First-principles data

Within r2SCAN+rVV10 with HSE06 band edges, 4H SiC(11-20) on F-43m BN(100) is found to have a VBO (SiC relative to BN) of 0.21 eV and a CBO (SiC relative to BN) of -2.44 eV.
rhombohedral RbLaO₂(101̄4) covered by cubic AlP(100), fit 2 was studied in r2SCAN+rVV10 with HSE06 band edges, where its VBO (AlP relative to RbLaO₂) equals 2.39 eV and its CBO (AlP relative to RbLaO₂) equals -0.0880 eV.
Within r2SCAN+rVV10 with HSE06 band edges, Immm Na2PtO2(010) on P42/mnm SnO2(100) is found to have a VBO (Na₂PtO₂ relative to SnO₂) of 2.43 eV and a CBO (Na₂PtO₂ relative to SnO₂) of 2.76 eV.
Within r2SCAN+rVV10 with HSE06 band edges, I23 Bi12GeO20(110) on R-3m KNdTe2(10-14) (remark: 4f levels left out) is found to have a VBO (Bi₁₂GeO₂₀ relative to KNdTe₂) of -2.20 eV.
Within r2SCAN+rVV10 with HSE06 band edges, orthorhombic Sr₃P₄(010) covered by trigonal CaI₂(0001) is found to have a VBO (CaI₂ relative to Sr₃P₄) of -3.09 eV and a CBO (CaI₂ relative to Sr₃P₄) of -0.308 eV.
cubic LiCl(100) covered by orthorhombic FeP₂(101) was studied in r2SCAN+rVV10 with HSE06 band edges, where its VBO (FeP₂ relative to LiCl) equals 3.05 eV and its CBO (FeP₂ relative to LiCl) equals -3.23 eV.
Within r2SCAN+rVV10 with HSE06 band edges, matlockite-type PbBrF(001) covered by tetragonal LaCuOSe(100) is found to have a VBO (LaCuOSe relative to PbBrF) of 2.50 eV and a CBO (LaCuOSe relative to PbBrF) of 1.86 eV.
Within r2SCAN+rVV10 with HSE06 band edges, P42/mnm MgSb2O6(001) on P3221 SiO2(01-11), fit 2 is found to have a VBO (MgSb₂O₆ relative to SiO₂) of 0.0675 eV and a CBO (MgSb₂O₆ relative to SiO₂) of -4.52 eV.
tetragonal CuBSe₂(103) covered by rhombohedral CaSnF₆(011̄2) was studied in r2SCAN+rVV10 with HSE06 band edges, where its VBO (CaSnF₆ relative to CuBSe₂) equals -5.23 eV and its CBO (CaSnF₆ relative to CuBSe₂) equals 0.40 eV.
P-4m2 InGaAs2(100) [zincblende (110)] on I-42d CdGeAs2(110) was studied in r2SCAN+rVV10 with dielectric-dependent hybrid r2SCAN band edges (remark: not checked against measurements), where its VBO (InGaAs₂ relative to CdGeAs₂) equals 0.04 eV and its CBO (InGaAs₂ relative to CdGeAs₂) equals 0.18 eV.
Within r2SCAN+rVV10 with HSE06 band edges, rhombohedral GeTe(112̄0) covered by orthorhombic Sc₂S₃(001) is found to have a VBO (Sc₂S₃ relative to GeTe) of -1.36 eV.
R3m GeTe(11-20) on Pnma YF3(010) was studied in r2SCAN+rVV10 with HSE06 band edges, where its VBO (GeTe relative to YF₃) equals 6.13 eV and its CBO (GeTe relative to YF₃) equals -3.48 eV.
rhombohedral KSmS₂(101̄4) covered by β-BeO₂H₂(011) was studied in r2SCAN+rVV10 with HSE06 band edges (remark: 4f levels left out), where its VBO (BeO₂H₂ relative to KSmS₂) equals -2.54 eV and its CBO (BeO₂H₂ relative to KSmS₂) equals 1.98 eV.
orthorhombic Sr₂SnS₄(010) covered by pyrochlore Lu₂Sn₂O₇(110), fit 2 was studied in r2SCAN+rVV10 with HSE06 band edges, where its VBO (Lu₂Sn₂O₇ relative to Sr₂SnS₄) equals -1.06 eV and its CBO (Lu₂Sn₂O₇ relative to Sr₂SnS₄) equals -0.195 eV.
monoclinic Ga₂O₃(100) covered by kesterite Cu₂ZnGeTe₄(001) was studied in r2SCAN+rVV10 with HSE06 band edges, where its VBO (Cu₂ZnGeTe₄ relative to Ga₂O₃) equals 3.19 eV and its CBO (Cu₂ZnGeTe₄ relative to Ga₂O₃) equals -0.590 eV.
cubic TlBr(110) covered by orthorhombic InS(100) was studied in r2SCAN+rVV10 with HSE06 band edges, where its VBO (InS relative to TlBr) equals -1.48 eV and its CBO (InS relative to TlBr) equals -1.44 eV.